Simulation summary

Crystal  Symmetry  System  Functional  Remark  Result  measured
copper indium gallium sulfide Cu2InGaS4  I-42m  -  r²SCAN  -  dω_max/dP 7.0 cm-1/GPa; Grüneisen parameter of the highest-frequency mode 1.55; minimum of −∂ln ω_i/∂ln V over modes with ω_i ≥ 50 cm-1 -0.9; K_0 80 GPa  -
SnGeOF2  C2/m  temp. 300 K  r2SCAN+rVV10  -  κ_ph ∥ c 1.9 W/(m·K)  -
barium iridium oxide BaIr2O6  R3  -  r²SCAN  -  mean Bader effective charge Q_B of Ba 1.67 e; mean Bader effective charge Q_B of Ir 2.05 e; mean Bader effective charge Q_B of O -0.96 e  -
zirconium chromium zinc carbide Zr2Cr4Zn3C3  C2/c  -  r²SCAN  -  mean Bader effective charge Q_B of Zr 1.71 e; mean Bader effective charge Q_B of Cr 0.88 e; mean Bader effective charge Q_B of Zn -0.60 e; mean Bader effective charge Q_B of C -1.72 e  -
CuCoV4O12  P1  at 300 K  r2SCAN+U  -  size of cubic forces relative to harmonic forces in per cent for classical thermal motion 16; 4ph percentage of the scattering rate of heat-carrying modes 22; percentage contribution of tunneling to thermal conductivity 27  -
LaPd3Si  P4mm  -  r²SCAN  -  formation energy per atom -0.9 eV atom⁻¹  -
GaAl2PAs2  I-4m2  -  r²SCAN  -  m_h* (harmonic average over directions) 0.267 m0  -
La-Ir-Zn compound LaIrZn  Pnma  -  optB88-vdW  doubtful: it includes the strain energy of another functional's geometry  formation energy per atom -0.6 eV atom⁻¹  -
Dy-Ni-Bi compound DyNiBi  F-43m  -  r²SCAN  -  average second-order on-site IFC of Dy atoms 132 N/m; average second-order on-site IFC of Ni atoms 84 N/m; average second-order on-site IFC of Bi atoms 138 N/m  -
Zr2Ni3P3  Pnma  -  r²SCAN  -  distance between the nearest nickel and phosphorus atoms 2.19 Å; distance between the nearest zirconium and phosphorus atoms 2.61 Å  -
Y-Ir-Ag compound Y2IrAg  P4/mmm  -  r²SCAN  -  product of resistivity and electron mean free path along the least favourable axis 11.6 ×10⁻¹⁶ Ω m²  -
Y6Ge2TeSe3  C2/m  -  r2SCAN+rVV10  -  formation energy per atom -1.7 eV atom⁻¹  -
Cu2ZnSi0.875Ge0.125S4  Pmn21  random alloy  r²SCAN  -  V/N 18 Å³ per atom  -
As2Se3 (arsenic(III) selenide)  P-3m1  -  PBEsol+D3(BJ)  -  calculated smallest direct gap 0.152 eV  As2Se3 (phase not stated): smallest direct gap = 2.0 eV (single crystal, 300 K, optical absorption)
Ag-Zn-Al compound AgZn7Al12  R-3  -  r²SCAN  -  V/N 16 Å³ per atom  -
Nb-Au-Zn compound NbAu4Zn  P4/mmm  -  r²SCAN  -  unscreened Drude plasma energy 6.65 eV; minimum principal-axis bare plasma energy ħω_p,min 5.17 eV; position of the lowest plasmon resonance 11.62 eV; plasmonic quality factor −ε_1/ε_2 at 633 nm 0.66; absorptance averaged over the solar spectrum in the opaque limit 30 %; T_lum (film thickness 10 nm) 30 %  -